DFT results

K-dawsonite (potassium aluminum hydroxycarbonate), hole carriers; r²SCAN+SOC; absolute Seebeck coefficient S(T = 300 K) at doping level N = 1e+18 cm⁻³ 683 μV K⁻¹; absolute Seebeck coefficient S(T = 300 K) at doping level N = 1e+19 cm⁻³ 485 μV K⁻¹; absolute Seebeck coefficient S(T = 300 K) at doping level N = 1e+20 cm⁻³ 290 μV K⁻¹; absolute Seebeck coefficient S(T = 300 K) at doping level N = 1e+21 cm⁻³ 119 μV K⁻¹
monoclinic Bi2Se3 (dibismuth triselenide) [No. 12], hole carriers; HSE06+SOC; absolute Seebeck coefficient S(T = 300 K) at doping level N = 1e+18 cm⁻³ 510 μV K⁻¹; absolute Seebeck coefficient S(T = 300 K) at doping level N = 1e+19 cm⁻³ 317 μV K⁻¹; absolute Seebeck coefficient S(T = 300 K) at doping level N = 1e+20 cm⁻³ 149 μV K⁻¹; absolute Seebeck coefficient S(T = 300 K) at doping level N = 1e+21 cm⁻³ 50 μV K⁻¹
K2CuNbSe4 [Fddd], electrons; HSE06+SOC; absolute Seebeck coefficient S(T = 300 K) at doping level N = 1e+18 cm⁻³ -609 μV K⁻¹; absolute Seebeck coefficient S(T = 300 K) at doping level N = 1e+19 cm⁻³ -411 μV K⁻¹; absolute Seebeck coefficient S(T = 300 K) at doping level N = 1e+20 cm⁻³ -217 μV K⁻¹; absolute Seebeck coefficient S(T = 300 K) at doping level N = 1e+21 cm⁻³ -60 μV K⁻¹
B2 burnt lime, negative charge carriers (e⁻); r²SCAN+SOC; absolute Seebeck coefficient S(T = 300 K) at doping level N = 1e+18 cm⁻³ -531 μV K⁻¹; absolute Seebeck coefficient S(T = 300 K) at doping level N = 1e+19 cm⁻³ -334 μV K⁻¹; absolute Seebeck coefficient S(T = 300 K) at doping level N = 1e+20 cm⁻³ -152 μV K⁻¹; absolute Seebeck coefficient S(T = 300 K) at doping level N = 1e+21 cm⁻³ -43 μV K⁻¹